Simulation summary

formula	method	DOS within ~0.2 eV of E_F [states/eV per atom]	Fermi-surface average of v_F [10⁵ m/s]
NaCl-type SnAs	PBEsol	0.318	14.88
face-centered cubic Pt	WC+SOC	1.567	4.120